DFT results

r2SCAN+U predicts that MnCsO2 [C2/c] has a hole effective mass along c of 2.4 m_e, a m_h* normal to the bc plane of 22 m_e and a hole effective mass along b of 28 m_e. r2SCAN+rVV10 gives C15H18ClNO2 [P-1] a m_h* normal to the bc plane of 7.0 m_e. r2SCAN+U gives CoKRbO3 [P21/m] a hole effective mass along b of 4.2 m_e, a m_h at 4° to the (001) plane normal of 12 m_e and an effective mass of holes at 4° to the a-axis of 40 m_e. r2SCAN+rVV10 gives CdCl2·2H2O [C2/m] an effective hole mass 11° away from the [10−1] direction of 1.0 m_e, an effective hole mass 24° away from the [101] direction of 1.6 m_e and a hole effective mass along b of 35 m_e. DFT-r2SCAN predicts that In2Ag5F12 [C2/m] has a hole effective mass along b of 0.68 m_e and a hole effective mass m_h* at 10° from the (100) normal of 34 m_e. DFT-r2SCAN predicts that InKP2S7 [C2] has a hole effective mass along b of 1.1 m_e, a hole effective mass m_h* at 14° from the (100) normal of 2.0 m_e and a m_h* (14° from c) of 9.7 m_e. DFT-r2SCAN predicts that Rh3CrNa4S8 [R-3m] has a hole effective mass in the ab plane of 3.6 m_e and a hole effective mass along c of 2.4 m_e. DFT-r2SCAN predicts that Zn2ScO6P [C2/c] has an effective mass of holes along c* of 0.77 m_e, a hole effective mass along b of 3.6 m_e and a m_h* along a of 6.0 m_e. DFT-r2SCAN gives silver sulfide bromide [Cmcm] a hole effective mass along b of 0.69 m_e, a m_h* along a of 0.80 m_e and a hole effective mass along c of 1.3 m_e. r2SCAN+rVV10 predicts that LiNaRbP [R3m] has a hole effective mass in the ab plane of 0.83 m_e and a hole effective mass along c of 27 m_e. DFT-r2SCAN gives ReLiK2O4 [I-4] a hole effective mass in the ab plane of 17 m_e and a hole effective mass along c of 3.2 m_e. DFT-r2SCAN predicts that potassium hexafluorotitanate [P-3m1] has a hole effective mass in the ab plane of 13 m_e and a hole effective mass along c of 9.2 m_e. r2SCAN+U predicts that V2MgO4 [Pbcm] has a hole effective mass along c of 11 m_e, a hole effective mass along b of 13 m_e and a m_h* along a of 17 m_e. DFT-r2SCAN gives Tutton salt Rb2Cu(SO4)2·6H2O a hole effective mass along b of 41 m_e. r2SCAN+rVV10 gives NpBi2Ag2S6 [C2/m] an effective hole mass 4° away from the [10−1] direction of 0.27 m_e, a hole effective mass along b of 0.80 m_e and an effective hole mass 9° away from the [101] direction of 2.6 m_e. r2SCAN+rVV10 gives Rb3NbPoSe3 [R3m] a hole effective mass in the ab plane of 3.5 m_e and a hole effective mass along c of 1.7 m_e. r2SCAN+rVV10 predicts that CaTe2F10 [C2/c] has an effective hole mass 26° away from the [101] direction of 3.6 m_e, a hole effective mass along b of 5.3 m_e and an effective hole mass 6° away from the [10−1] direction of 9.6 m_e. DFT-r2SCAN predicts that Nd4B4O11F2 [C2/c] has a hole effective mass m_h* at 2° from the (100) normal of 2.7 m_e, a hole effective mass along b of 6.7 m_e and a m_h* (2° from c) of 19 m_e. r2SCAN+rVV10 predicts that SrNaPS4 [P21/m] has a hole effective mass along b of 0.43 m_e, an effective hole mass 13° away from the [10−1] direction of 3.7 m_e and a [101] hole mass of 20 m_e. r2SCAN+rVV10 predicts that H3O9NdS2 [P21/c] has a hole effective mass along c of 6.2 m_e and a hole effective mass along b of 46 m_e. r2SCAN+U gives dicalcium ferrite [Fmmm] a hole effective mass along b of 0.49 m_e and a m_h* along a of 0.53 m_e. DFT-r2SCAN gives K2ZnF4 [I4/mmm] a hole effective mass in the ab plane of 0.88 m_e. DFT-r2SCAN predicts that Zr4EuLa3O14 [R-3m] has a hole effective mass in the ab plane of 7.8 m_e and a hole effective mass along c of 8.9 m_e. r2SCAN+U gives CuMn2As2O8 [P-1] a hole effective mass m_h* at 9° from the (100) normal of 4.3 m_e and a hole effective mass m_h* at 8° from [010] of 14 m_e.